Q: What does r²SCAN give for LaWBO6 (No. 4) (remark: signs depend on the cell's orientation)?
A: The piezoelectric matrix element e14 (stress-charge form) is -0.10 C/m2, the piezoelectric matrix element e16 (stress-charge form) is -0.21 C/m2, the piezoelectric matrix element e21 (stress-charge form) is -0.06 C/m2, the piezoelectric matrix element e22 (stress-charge form) is -1.58 C/m2, the piezoelectric matrix element e23 (stress-charge form) is 0.18 C/m2 and the piezoelectric matrix element e25 (stress-charge form) is 0.08 C/m2.

Task: estimate the r²SCAN+U and PBEsol+U result for Sr2NiIrO6 (No. 1) (remark: signs depend on the cell's orientation).
Answer: piezoelectric matrix element e11 (stress-charge form) -0.03 C/m2, piezoelectric matrix element e12 (stress-charge form) -0.12 C/m2, piezoelectric matrix element e13 (stress-charge form) 0.03 C/m2, piezoelectric matrix element e14 (stress-charge form) 0.08 C/m2, piezoelectric matrix element e15 (stress-charge form) -0.42 C/m2 and piezoelectric matrix element e16 (stress-charge form) 0.18 C/m2

Task: estimate the r²SCAN+U and HSE06 result for V2MoSiO6 (No. 1) (remark: signs depend on the cell's orientation).
Answer: piezoelectric matrix element e21 (stress-charge form) -0.10 C/m2, piezoelectric matrix element e22 (stress-charge form) 0.31 C/m2, piezoelectric matrix element e23 (stress-charge form) -0.07 C/m2, piezoelectric matrix element e24 (stress-charge form) 0.54 C/m2, piezoelectric matrix element e25 (stress-charge form) 0.32 C/m2 and piezoelectric matrix element e26 (stress-charge form) -0.03 C/m2

Q: What does r²SCAN and HSE06 give for CuB2O4 (I-42d) (remark: signs depend on the cell's orientation)?
A: The piezoelectric matrix element e14 (stress-charge form) is 0.15 C/m2 and the piezoelectric matrix element e36 (stress-charge form) is 0.13 C/m2.

Q: What does r²SCAN+rVV10 and r²SCAN give for Sn4SeS3 (No. 6) (remark: signs depend on the cell's orientation)?
A: The piezoelectric matrix element e31 (stress-charge form) is -0.05 C/m2, the piezoelectric matrix element e32 (stress-charge form) is -0.03 C/m2, the piezoelectric matrix element e33 (stress-charge form) is 0.35 C/m2 and the piezoelectric matrix element e35 (stress-charge form) is 0.05 C/m2.

Task: estimate the r²SCAN result for CTAS (Ca3Al3TaSi2O14) (remark: signs depend on the cell's orientation).
Answer: piezoelectric matrix element e11 (stress-charge form) -0.31 C/m2 and piezoelectric matrix element e14 (stress-charge form) 0.44 C/m2

Q: What does r²SCAN+U and HSE06 give for NiAlS2 (No. 24) (remark: signs depend on the cell's orientation)?
A: The piezoelectric matrix element e14 (stress-charge form) is 0.11 C/m2, the piezoelectric matrix element e16 (stress-charge form) is -0.18 C/m2, the piezoelectric matrix element e21 (stress-charge form) is -0.07 C/m2, the piezoelectric matrix element e22 (stress-charge form) is -0.15 C/m2, the piezoelectric matrix element e23 (stress-charge form) is 0.02 C/m2 and the piezoelectric matrix element e25 (stress-charge form) is 0.04 C/m2.

Q: What does r²SCAN give for Ba3SrMg4F16 (Cm) (remark: signs depend on the cell's orientation)?
A: The piezoelectric matrix element e31 (stress-charge form) is 0.64 C/m2, the piezoelectric matrix element e32 (stress-charge form) is 0.09 C/m2, the piezoelectric matrix element e33 (stress-charge form) is -0.07 C/m2 and the piezoelectric matrix element e35 (stress-charge form) is -0.15 C/m2.